{"formula": "MgZnSe2", "sg": "Pmn21", "case": "interstitial Se", "xc": "r2SCAN+rVV10 with HSE06 band edges", "zero-phonon line (ZPL) for electron capture at q = +1 [eV]": 2.52, "Franck–Condon relaxation energy on electron trapping by the +1 charge state [eV]": 0.44, "photoluminescence peak energy for radiative recombination of a conduction-band electron with the defect in charge state +1 [eV]": 2.08, "PL FWHM (300 K, electron capture, initial charge +1) [eV]": 0.36}
{"formula": "rocksalt SrSe", "sg": "#225", "xc": "RPBE", "isotropic modulus of rigidity [GPa]": 25.0, "polycrystalline Young's modulus E [GPa]": 61.2, "polycrystalline Poisson's ratio ν": 0.223, "c11 [GPa]": 80.3, "c12 [GPa]": 15.2, "c13 [GPa]": 15.2}
{"formula": "Ti2CrRu", "sg": "P4/mmm", "case": "99Ru Mössbauer spectrum", "xc": "r2SCAN", "Ru Mössbauer shift δ (w.r.t. Ru metal) [mm/s]": 0.06, "Ru Mössbauer quadrupole coupling constant e²qQ [mm/s]": -0.20, "electric field gradient (EFG) V_zz at ruthenium nuclei [×10²¹ V/m²]": -2.61, "electric field gradient asymmetry η at the ruthenium nucleus": 0.00}
{"formula": "monoclinic SrZrGe2O7", "sg": "#5", "case": "absolute temperature 300 K", "xc": "r2SCAN", "frequency below which phonons contribute 50% of κ_L [cm^-1]": 85, "frequency below which phonons contribute 90% of κ_L [cm^-1]": 287}
{"formula": "Eu3Ta2N6", "sg": "I4/mmm", "xc": "r2SCAN", "Fermi-level DOS including spin-orbit effects [per eV per atom]": 0.87}
{"formula": "cubic BN", "case": "Si_B-S_N complex", "xc": "HSE06", "binding energy E_b (isolated defects minus complex) for S_N^{•} + Si_B^{•} → (S_N–Si_B)^{••} [eV]": -2.12, "binding energy E_b (isolated defects minus complex) for S_N^{•} + Si_B^{×} → (S_N–Si_B)^{•} [eV]": -0.59, "binding energy E_b (isolated defects minus complex) for S_N^{•} + Si_B′ → (S_N–Si_B)^{×} [eV]": 0.44}
{"formula": "monoclinic CrSnSe3", "sg": "#11", "xc": "r2SCAN+rVV10", "mean Bader effective charge Q_B of Cr [e]": 1.23, "mean Bader effective charge Q_B of Sn [e]": 1.11, "mean Bader effective charge Q_B of Se [e]": -0.78}
{"formula": "orthorhombic Ca2LaGeS4Cl3", "sg": "#36", "xc": "r2SCAN", "m_h* (∥ c) [m0]": 1.5, "a-axis hole effective mass [m0]": 18}
{"formula": "orthorhombic Hf4RhGa3", "sg": "#25", "xc": "r2SCAN", "Re(ε) at 633 nm": -2.4, "Im(ε) at 633 nm": 17}
{"formula": "triclinic CuScW2O8", "sg": "#2", "case": "hole carriers", "xc": "HSE06+SOC", "maximum power factor per unit relaxation time (PF/τ) at 300 K [×10¹⁰ W/(m K² s)]": 7.0, "maximum power factor per unit relaxation time (PF/τ) at 600 K [×10¹⁰ W/(m K² s)]": 13, "maximum power factor per unit relaxation time (PF/τ) at 900 K [×10¹⁰ W/(m K² s)]": 14}
{"formula": "La8CoTe7", "sg": "Fm-3m", "xc": "r2SCAN+rVV10", "formation energy [eV atom⁻¹]": -1.60}
{"formula": "monoclinic C12H8MnN2O4", "sg": "#15", "xc": "r2SCAN+rVV10", "single-crystal elastic constant C11 [GPa]": 102, "single-crystal elastic constant C12 [GPa]": 30.6, "single-crystal elastic constant C13 [GPa]": 26.1, "single-crystal elastic constant C22 [GPa]": 19.8, "single-crystal elastic constant C23 [GPa]": 14.3, "single-crystal elastic constant C33 [GPa]": 34.4}
{"formula": "Ba2CaS3", "sg": "P-3m1", "case": "on the lattice of Ba2SrS3", "xc": "r2SCAN", "mean nearest-neighbour distance [angstrom]": 3.118, "average distance from the Ca site to its 6 nearest neighbors [angstrom]": 3.018}
{"formula": "chalcopyrite MgSiP2", "case": "W_Si defect, site fraction 1/10", "xc": "r2SCANh", "calculated width of the largest electronic gap close to E_F [eV]": 1.057, "calculated occupied-unoccupied gap [eV]": 0.881, "expt.": "undoped MgSiP2 (chalcopyrite, I-42d): band gap = 2.03 eV (298 K, pseudodirect, E perpendicular to c, photoconductivity)"}
{"formula": "rhombohedral Ni3Au2Ga2", "sg": "#166", "xc": "r2SCAN", "formation energy [eV atom⁻¹]": -0.18}
{"formula": "Ba2HfTiO6", "sg": "P4mm", "case": "N on O's site, site 1b at 0.5 0.5 0.96", "xc": "r2SCAN with HSE06 band edges", "remark": "further charges may be stable", "zero-phonon line (ZPL) for electron capture at q = 0 [eV]": 2.45, "Franck–Condon relaxation energy on electron trapping by the 0 charge state [eV]": 1.15, "average vibrational quantum for electron capture by a centre of charge 0 [meV]": 62, "HR factor S, lower limit (e⁻ capture, charge state 0)": 18.6, "classical CC-diagram barrier to nonradiative electron trapping by a defect of charge 0 [eV]": 0.36, "photoluminescence peak energy for radiative recombination of a conduction-band electron with the defect in charge state 0 [eV]": 1.30}
{"formula": "trigonal KNaOsF6", "sg": "#149", "xc": "r2SCAN", "volume [Å³ per atom]": 17.0}
{"formula": "SrHg(110) [Pm-3m] grown on NbP(101) [I41md], fit 4", "xc": "r2SCAN+rVV10", "minimum interfacial distance [angstrom]": 2.57, "ΔΦ (film relative to the substrate) [eV]": -2.67}
{"formula": "rhombohedral KAcTe2", "sg": "#166", "xc": "r2SCAN", "static ε_r": 11.1}
{"formula": "C(110) [Fd-3m] grown on SrIn2P2(0001) [P63/mmc]", "xc": "r2SCAN+rVV10", "minimum interfacial distance [angstrom]": 2.27}
{"formula": "CuSeO4", "sg": "Pnma", "case": "at 600 K", "xc": "r2SCAN", "median free path ℓ of the phonons that carry heat [nm]": 4.8, "median heat-carrier speed [km s⁻¹]": 2.4, "κ-weighted median phonon relaxation time [ps]": 1.9}
{"formula": "trigonal Ga2AlPSb2", "sg": "#156", "case": "-1% equibiaxial strain in (10-10)", "xc": "r2SCAN", "lowest optical phonon frequency at Γ (imaginary shown as negative) [cm^-1]": 45.93}
{"formula": "6H-SiC", "sg": "#186", "xc": "PBEsol", "calculated smallest direct gap [eV]": 3.025, "expt.": "SiC (cubic, F-43m): smallest direct gap = 6.0 eV (300 K)"}
{"formula": "monoclinic Ni5Sn", "sg": "#12", "case": "non-spin-polarized", "xc": "PBEsol", "calculated energy band gap [eV]": 0.00}
{"formula": "tetragonal Sc2Pd9Cu", "sg": "#123", "xc": "r2SCAN", "shear modulus G [GPa]": 52.7, "tensile modulus [GPa]": 143, "Poisson coefficient": 0.35, "density [g/cm3]": 10.1, "K [GPa]": 164, "universal anisotropy factor A_U": 1.6}
{"formula": "hexagonal Zr3Rh2Sn3", "sg": "#189", "xc": "r2SCAN", "CIE 1976 lightness": 77, "CIELAB a* (+ red, − green)": 0.00, "color parameter b*": -1, "CIELAB chroma C*": 1}
{"formula": "monoclinic ordered In0.2Ga0.6Al0.2", "sg": "#12", "xc": "r2SCAN", "imaginary part of the dielectric constant due to interband transitions at 0.5 eV": 184, "imaginary part of the dielectric constant due to interband transitions at 0.75 eV": 117, "imaginary part of the dielectric constant due to interband transitions at 1 eV": 96, "imaginary part of the dielectric constant due to interband transitions at 1.25 eV": 82, "imaginary part of the dielectric constant due to interband transitions at 1.5 eV": 61, "imaginary part of the dielectric constant due to interband transitions at 2 eV": 32}
{"formula": "orthorhombic ordered YGa0.5Al1.5", "sg": "#25", "xc": "r2SCAN", "CIE 1976 lightness": 79, "CIELAB a* (+ red, − green)": -3, "color parameter b*": 0.00, "CIELAB chroma C*": 3}
{"formula": "Al0.5In0.5P/AlAs0.6875P0.1875Sb0.125 heterojunction, strained to GaAs (110)", "xc": "HSE06+SOC", "VBM of the first layer relative to the second layer [eV]": -0.425, "calculated band gap E_g of the first layer [eV]": 2.168, "calculated band gap E_g of the second layer [eV]": 1.666}
{"formula": "monoclinic NaAuP2", "sg": "#15", "xc": "r2SCAN", "formation energy [eV atom⁻¹]": -0.40}
{"formula": "Fe3Rh", "sg": "Immm", "xc": "r2SCAN", "width of the hyperbolic frequency range [eV]": 0.00, "average interband ε₂ between 800 and 2500 nm": 32}
{"formula": "triclinic Mg3Mn5O4(BO3)4", "sg": "#1", "xc": "r2SCAN", "density [g/cm3]": 3.90, "formation energy ΔE_cp relative to the most competing phases [meV atom⁻¹]": -3, "cohesive energy (E_coh) [eV atom⁻¹]": 5.77}